{"formula": "CaCd2P2", "sg": "P-3m1, #164", "xc": "r2SCAN", "dNN(Cd–P) [Å]": 2.62, "dNN(Ca–P) [Å]": 3.00}
{"formula": "AgCd2InSe4", "sg": "I-42m", "case": "Li on Cd's site", "xc": "HSE06", "(1-/0) defect level above the top of the valence band [eV]": 0.07, "(1-/0) defect level below the bottom of the conduction band [eV]": 1.13}
{"formula": "HfSiS4", "sg": "C2/m", "case": "(001) surface", "xc": "r2SCAN", "surface IP [eV]": 6.9}
{"formula": "HoNb3O6", "sg": "Cm", "case": "no spin", "xc": "r2SCAN", "formation energy per atom [eV per atom]": -3.0}